1. RbBeP in #194: DFT (PBEsol) conventional cell volume 131.3 Å³, number of atoms in the cell 6, volume per atom 21.88 Å³